compound, symmetry, functional, result
Ga2In2Au, P4/mbm, r²SCAN, enthalpy of formation -0.04 eV/atom
MgCa4Sr3, P4/mmm, r²SCAN, real part of the dielectric function at 633 nm -9.3; Im(ε) at 633 nm 4.6